First-principles data

monoclinic ordered In0.75Ga0.25N [#8] / DFT-r2SCAN / unit cell volume (16 atoms): 231.8 Å³ / volume per atom: 14.49 Å³
hexagonal trititanium aluminide [#194] / DFT-PBEsol / unit cell volume (8 atoms): 129.1 Å³
rhombohedral BiSbSe3 [#160] / SevenNet-l3i5+D3(BJ) (machine-learned potential) / unit cell volume (hexagonal axes): 405.2 Å³ / number of formula units Z: 3
hexagonal Zn3Fe [#194] / DFT-r2SCAN / unit cell volume (8 atoms): 105.5 Å³
Cs2KRbAu4Se4 [Imm2] / mBEEF / unit cell volume: 882.7 Å³ / number of formula units Z: 2
triclinic HfCCl8 [#2] / r2SCAN+rVV10 / unit cell volume (20 atoms): 525.2 Å³ / volume per atom: 26.26 Å³
Cu [Fm-3m] / DFT-PBEsol / unit cell volume: 45.21 Å³ / number of atoms in the cell: 4
monoclinic C4H3RuO4P [#9] / r2SCAN+D3(BJ) / unit cell volume (Z = 4): 740.3 Å³
β-silicon nitride / rSCAN / unit cell volume: 144.9 Å³ / number of formula units Z: 2
rhombohedral AlGa7P2As6 [#146] / DFT-PBE / unit cell volume (hexagonal axes): 1026 Å³ / number of formula units Z: 3
orthorhombic TiCu2S4 [#74] / DFT-r2SCAN / unit cell volume: 497.3 Å³ / number of atoms in the cell: 28
half-Heusler CdLiAs / DFT-r2SCAN / unit cell volume: 247.4 Å³ / number of atoms in the cell: 12
orthorhombic Al2Ta3W3 [#25] / DFT-HSE06 / unit cell volume: 129.9 Å³ / number of formula units Z: 1
zinc-blende ZnS [F-43m] / DFT-PBEsol / unit cell volume (Z = 4): 153.6 Å³ / volume per atom: 19.20 Å³
monoclinic NaBaCd2GeBi [#11] / r2SCAN+rVV10 / unit cell volume (12 atoms): 331.7 Å³
Au8Sc7TiS16 [R-3m] / r2SCANh / unit cell volume (hexagonal axes, Z = 3): 2163 Å³
orthorhombic SnLa2S5 [#55] / DFT-PBEsol / unit cell volume (16 atoms): 349.0 Å³ / volume per atom: 21.81 Å³
CS14 [R-3m] / r2SCAN+D3(BJ) / unit cell volume (hexagonal axes, Z = 3): 1143 Å³
triclinic Ta2Lu4O11 [#2] / DFT-PBE / unit cell volume: 214.9 Å³ / number of atoms in the cell: 17 / volume per atom: 12.64 Å³
orthorhombic Pd6Ti2HfZr3 [#65] / r2SCAN+SOC / unit cell volume (24 atoms): 420.3 Å³
orthorhombic Ni2Sc2Ge [#71] / vdW-DF2 / unit cell volume (10 atoms): 168.7 Å³
CsHgTlCl6 [P312] / DFT-HSE06 / unit cell volume (9 atoms): 321.2 Å³
rhombohedral AlIn4P4Sb [#160] / DFT-PBEsol / unit cell volume (hexagonal axes): 780.2 Å³ / number of formula units Z: 3
NaCl-type potassium bromide / PBE+D3 / unit cell volume: 298.5 Å³ / number of atoms in the cell: 8